Pd₄CuH₄ [I4/m] / GGA-PBEsol / volume of the unit cell: 160.6 Å³ / number of atoms in the cell: 18
PbSe2 [Pa-3] / GGA-PBEsol / volume of the unit cell (Z = 4): 364.6 Å³